Simulation summary

Within r²SCAN+U+rVV10, ZnMnCl4 (R-3m) is found to have a cell volume (hexagonal axes) of 392.8 Å³ and a number of formula units Z of 3.

SmAlSF4 (P63/mmc) was studied in r²SCAN+rVV10, where its conventional cell volume equals 190.4 Å³ and its number of formula units Z equals 2.

Within PBEsol, Mg₃Hf₃Ir₃InGa₂ (Imm2) is found to have a unit cell volume (24 atoms) of 395.3 Å³.

Within r²SCAN, K₂Pt₄H (R3m) is found to have a volume of the conventional unit cell (hexagonal axes) of 366.0 Å³, a number of atoms in the cell of 21 and a volume per atom of 17.43 Å³.

Within r²SCAN+rVV10, Be₃Sb₂P₄ (P222₁) is found to have a unit cell volume (72 atoms) of 1408 Å³.

ordered Sn₀.₅Ge₀.₂₅Si₀.₂₅O₂ (I4̄) was studied in PBEsol, where its unit cell volume equals 241.8 Å³, its number of atoms in the cell equals 24 and its volume per atom equals 10.08 Å³.

stannite Cu2CdSnSe4 (I-42m) was studied in r²SCAN+rVV10, where its volume of the conventional unit cell (Z = 2) equals 387.2 Å³.

Within LDA, ScCu₄Al (F4̄3m) is found to have a unit cell volume (24 atoms) of 311.8 Å³ and a volume per atom of 12.99 Å³.

ZrTa (P-3m1) was studied in PBEsol, where its unit-cell volume (4 atoms) equals 79.42 Å³.

AlVO₄ (C2/m) was studied in r²SCAN, where its unit cell volume equals 254.6 Å³ and its number of formula units Z equals 4.

MoCuAl (I4mm) was studied in MS1, where its unit cell volume (Z = 2) equals 82.75 Å³.

Within r²SCAN, PdCu₅Al₆ (Cmmm) is found to have a unit cell volume (24 atoms) of 315.1 Å³ and a volume per atom of 13.13 Å³.